At the r²SCAN level, Pd₃Zn₄ (Immm) shows a mass per unit volume of 9.90 g/cm³, a formation energy ΔE_cp relative to the most competing phases of 15 meV per atom, an atomization energy per atom of 3.12 eV atom⁻¹ and an electronic density of states at the Fermi level N(E_F) of 0.23 per eV per atom.